First-principles data

At the DFT (PBEsol) level, α-titanium in P6<sub>3</sub>/mmc shows a volume of the conventional unit cell of 33.27 Å³ and a number of atoms in the cell of 2.
At the r²SCAN+U level, BaCuF4 in I4/mcm shows a volume of the conventional unit cell (24 atoms) of 392.4 Å³.
According to GFN1-xTB (tight binding), Mo2S3Se in Pmn21 (remark: doubtful: it relaxed to a cell whose proportions differ from the given one's by over 8%) has a volume of the conventional unit cell of 221.2 Å³ and a number of formula units Z of 2.
At the RPBE level, Gd3Ga5O12 in Ia-3d shows a volume of the conventional unit cell (160 atoms) of 2014 Å³.
At the HSE06 hybrid DFT level, In<sub>5</sub>P<sub>4</sub>Sb in R3m shows a volume of the conventional unit cell (hexagonal axes) of 822.4 Å³ and a number of atoms in the cell of 30.
According to PBE0+SOC, CsBaF<sub>3</sub> in R3c has a volume of the conventional unit cell (hexagonal axes, 30 atoms) of 758.1 Å³.
At the DFT (PBEsol) level, MgSnN2 in I41/amd shows a volume of the conventional unit cell of 179.1 Å³ and a number of atoms in the cell of 16.
At the HSE06 hybrid DFT level, ZrZn<sub>2</sub>Ge in P4/mmm shows a volume of the conventional unit cell (4 atoms) of 66.19 Å³.
At the r²SCAN+rVV10 level, BaAg<sub>2</sub>Bi<sub>2</sub> in P2<sub>1</sub>/m shows a volume of the conventional unit cell (10 atoms) of 287.5 Å³.
According to r2SCAN meta-GGA, MgPd3As2 in C2/m has a volume of the conventional unit cell (Z = 6) of 616.7 Å³.
At the r²SCAN+rVV10 level, C<sub>26</sub>H<sub>38</sub>Cl<sub>2</sub>N<sub>2</sub>O<sub>4</sub>Ru<sub>2</sub> in P-1 shows a volume of the conventional unit cell (74 atoms) of 670.4 Å³ and a volume per atom of 9.060 Å³.
At the r2SCAN meta-GGA level, AgAu<sub>3</sub> in Cmmm shows a volume of the conventional unit cell (8 atoms) of 139.5 Å³ and a volume per atom of 17.44 Å³.